| crystal | symmetry | theory | Re ε_r at 633 nm wavelength | absorptive part ε_2 of the complex permittivity for 633 nm light |
|---|---|---|---|---|
| LaPdAgIn | R3m | r²SCAN | -3.8 | 8.9 |
| tetragonal ScMgZr₂N | P4/mmm | r²SCAN | 3.6 | 16 |
| tetragonal Cr₅Os | P4/mmm | r²SCAN | 21 | 34 |
| tetragonal Y₅SiSe₄ | I4/m | r²SCAN | 3.4 | 3.3 |